Simulation summary

Rb3CdF6 (P21/c)
functional: r2SCAN
energy above hull: 28 meV/atom
cohesive energy: 3.38 eV/atom
states at Fermi level: 0.83 per eV per atom
unenhanced Sommerfeld coefficient: 19.6 mJ/(mol K²)
density: 3.99 g/cm³

Cs2CuNbSe4 (Fddd)
functional: r2SCAN+rVV10
isochoric heat capacity (50 K): 100.8 J/(mol K)
isochoric heat capacity (100 K): 149.6 J/(mol K)
isochoric heat capacity (200 K): 181.6 J/(mol K)
isochoric heat capacity (298 K): 190.4 J/(mol K)
isochoric heat capacity (600 K): 197.6 J/(mol K)
isochoric heat capacity (1000 K): 198.4 J/(mol K)

CoFe7B4 (Amm2)
functional: PBEsol+DMFT
electronic heat capacity coefficient γ: 141.5 mJ/(mol K²)

Y2Cu5Bi (Amm2)
functional: PET-MAD, harmonic, at constant volume, on a structure that the potential relaxed and DFT didn't
harmonic heat capacity at 298 K by a learned potential: 191.2 J/(mol K)

RhIr2Zn3Ga3 (P-62m)
functional: r2SCAN
energy above hull: 109 meV/atom
cohesive energy: 3.98 eV/atom
states at Fermi level: 0.38 per eV per atom
unenhanced Sommerfeld coefficient: 8.10 mJ/(mol K²)
density: 11.39 g/cm³
formation energy with spin-orbit coupling: -0.347 eV/atom

LaPdGe3 (I4mm)
functional: r2SCAN
energy above hull: 2 meV/atom
cohesive energy: 4.64 eV/atom
states at Fermi level: 0.23 per eV per atom
unenhanced Sommerfeld coefficient: 2.75 mJ/(mol K²)
density: 7.58 g/cm³

Zr4SiC2As (P-6m2)
functional: r2SCAN
energy above hull: 100 meV/atom
cohesive energy: 6.67 eV/atom
states at Fermi level: 0.38 per eV per atom
unenhanced Sommerfeld coefficient: 7.20 mJ/(mol K²)
density: 6.24 g/cm³

copper(I) tetracyanoborate (CuBC4N4) (P-43m)
functional: r2SCAN
vibrational entropy (50 K): 24 J/(mol K)
vibrational entropy (100 K): 64 J/(mol K)
vibrational entropy (200 K): 138 J/(mol K)
vibrational entropy (298 K): 198 J/(mol K)
vibrational entropy (600 K): 327 J/(mol K)
vibrational entropy (1000 K): 435 J/(mol K)

Zr3Ru2Ag (P4/mmm)
functional: r2SCAN
energy above hull: 61 meV/atom
cohesive energy: 5.88 eV/atom
states at Fermi level: 0.57 per eV per atom
unenhanced Sommerfeld coefficient: 8.04 mJ/(mol K²)
density: 8.84 g/cm³

SmCoSi (P4/nmm), at 3 GPa
functional: PBEsol+DMFT
electronic heat capacity coefficient γ: 7.566 mJ/(mol K²)

InSbTe3 (R3m), element: Sb
functional: PBEsol, harmonic
ratio of the lowest phonon gap's upper edge to its lower (1 if there is no gap) by PBEsol: 1
zero-point energy by PBEsol: 16.5 meV per atom
vibrational entropy at 298 K by PBEsol: 244.0 J/(mol K)
mean frequency of Sb's vibrations by PBEsol: 91 cm⁻¹
mean force constant of Sb by PBEsol: 69 N/m
root-mean-square displacement of Sb along one axis at 0 K by PBEsol: 0.0439 Å

Ni3Si2 (R-3m)
functional: PBEsol+DMFT
electronic heat capacity coefficient γ: 8.065 mJ/(mol K²)

Ba2ZnAl7 (P-4m2)
functional: r2SCAN
energy above hull: 10 meV/atom
cohesive energy: 3.34 eV/atom
states at Fermi level: 0.25 per eV per atom
unenhanced Sommerfeld coefficient: 6.0 mJ/(mol K²)
density: 3.76 g/cm³

Ti2Co3Ge2 (R3m)
functional: r2SCAN
energy above hull: 15 meV/atom
cohesive energy: 4.99 eV/atom
states at Fermi level: 0.52 per eV per atom
unenhanced Sommerfeld coefficient: 8.61 mJ/(mol K²)
density: 7.55 g/cm³

WVO4 (P-421m)
functional: PBEsol+DMFT
electronic heat capacity coefficient γ: 12.516 mJ/(mol K²)

Ta2WFe (P4/mmm)
functional: PBEsol+DMFT
electronic heat capacity coefficient γ: 13.120 mJ/(mol K²)

MnPd4CuGa2 (P4/mmm)
functional: r2SCAN
energy above hull: 18 meV/atom
cohesive energy: 4.18 eV/atom
states at Fermi level: 0.34 per eV per atom
unenhanced Sommerfeld coefficient: 6.40 mJ/(mol K²)
density: 10.02 g/cm³

InGeTe glass (atomic ratio In:Ge:Te = 18:30:52)
functional: r2SCAN+rVV10
remark: a learned potential made the glass
vibrational entropy at 300 K: 5.64 k_B per atom
zero-point energy: 19.8 meV/atom

InTa7O19 (P-6c2)
functional: r2SCAN
vibrational entropy (50 K): 46 J/(mol K)
vibrational entropy (100 K): 148 J/(mol K)
vibrational entropy (200 K): 364 J/(mol K)
vibrational entropy (298 K): 548 J/(mol K)
vibrational entropy (600 K): 945 J/(mol K)
vibrational entropy (1000 K): 1269 J/(mol K)

K3Pb5ThF17 (Pm), element: F
functional: PET-MAD, harmonic, on a structure that the potential relaxed and DFT didn't
ratio of the lowest phonon gap's upper edge to its lower (1 if there is no gap) by a learned potential: 1.17
zero-point energy by a learned potential: 32.8 meV per atom
vibrational entropy at 298 K by a learned potential: 905 J/(mol K)
mean frequency of F's vibrations by a learned potential: 217 cm⁻¹
mean force constant of F by a learned potential: 60 N/m

Ta6Nb3Pt (P21/m)
functional: r2SCAN
energy above hull: 40 meV/atom
cohesive energy: 7.44 eV/atom
states at Fermi level: 0.91 per eV per atom
unenhanced Sommerfeld coefficient: 21.5 mJ/(mol K²)
density: 14.66 g/cm³
formation energy with spin-orbit coupling: -0.174 eV/atom

titanium orthosilicate (TiSiO4) (Cmmm)
functional: PET-OMAD-S (machine-learned potential)
lowest optical phonon at the zone centre (negative if imaginary): 138.2 cm⁻¹
mean linear thermal expansion coefficient at 300 K: 5.443 10⁻⁶/K
mean Grüneisen parameter at 300 K: 1.292
heat capacity at constant pressure at 300 K: 101.40 J/(mol K)
entropy at 298.15 K: 75.96 J/(mol K)

Ba3Tm4O9 (R32)
functional: r2SCAN
vibrational entropy (50 K): 58 J/(mol K)
vibrational entropy (100 K): 157 J/(mol K)
vibrational entropy (200 K): 328 J/(mol K)
vibrational entropy (298 K): 456 J/(mol K)
vibrational entropy (600 K): 710 J/(mol K)
vibrational entropy (1000 K): 909 J/(mol K)

Cs2MnSe3 (Cmcm)
functional: r2SCAN+rVV10
energy above hull: 66 meV/atom
cohesive energy: 3.28 eV/atom
states at Fermi level: 0.09 per eV per atom
unenhanced Sommerfeld coefficient: 1.32 mJ/(mol K²)
density: 4.66 g/cm³

La2In3Al2 (C2/m)
functional: r2SCAN
energy above hull: 77 meV/atom
cohesive energy: 3.68 eV/atom
states at Fermi level: 0.38 per eV per atom
unenhanced Sommerfeld coefficient: 6.23 mJ/(mol K²)
density: 6.20 g/cm³

B2AsP (P-4m2)
functional: PBEsol
lowest optical phonon at the zone centre (negative if imaginary): 245.0 cm⁻¹
mean linear thermal expansion coefficient at 300 K: 3.371 10⁻⁶/K
thermal expansion coefficient across the c axis at 300 K: 3.297 10⁻⁶/K
thermal expansion coefficient along the c axis at 300 K: 3.519 10⁻⁶/K
mean Grüneisen parameter at 300 K: 0.742
heat capacity at constant pressure at 300 K: 63.96 J/(mol K)

YScOSe2 (P4/nmm)
functional: r2SCAN
vibrational entropy (50 K): 15.5 J/(mol K)
vibrational entropy (100 K): 51.0 J/(mol K)
vibrational entropy (200 K): 110.5 J/(mol K)
vibrational entropy (298 K): 153.0 J/(mol K)
vibrational entropy (600 K): 235.0 J/(mol K)
vibrational entropy (1000 K): 297.5 J/(mol K)

Pt6Cu5Al (Cmmm)
functional: r2SCAN
energy above hull: 4 meV/atom
cohesive energy: 5.14 eV/atom
states at Fermi level: 0.40 per eV per atom
unenhanced Sommerfeld coefficient: 11.4 mJ/(mol K²)
density: 15.48 g/cm³
formation energy with spin-orbit coupling: -0.356 eV/atom

AgAl5O8 (F-43m)
functional: r2SCAN+rVV10, harmonic
ratio of the lowest phonon gap's upper edge to its lower (1 if there is no gap) by r2SCAN: 1.02
zero-point energy by r2SCAN: 83.2 meV per atom
vibrational entropy at 298 K by r2SCAN: 203 J/(mol K)

Co2FeSi (P4/mmm)
functional: r2SCAN
energy above hull: 50 meV/atom
cohesive energy: 5.06 eV/atom
states at Fermi level: 0.25 per eV per atom
unenhanced Sommerfeld coefficient: 2.36 mJ/(mol K²)
density: 7.62 g/cm³

BaLa2WO7 (P21/c)
functional: r2SCAN
isochoric heat capacity (50 K): 51 J/(mol K)
isochoric heat capacity (100 K): 111 J/(mol K)
isochoric heat capacity (200 K): 186 J/(mol K)
isochoric heat capacity (298 K): 223 J/(mol K)
isochoric heat capacity (600 K): 258 J/(mol K)
isochoric heat capacity (1000 K): 268 J/(mol K)

Li6Tc3N6HF2 (P63/mcm)
functional: r2SCAN, quasi-harmonic to first order, at constant pressure, with the electrons' part, if any
heat capacity at constant pressure at 300 K by r2SCAN: 315 J/(mol K)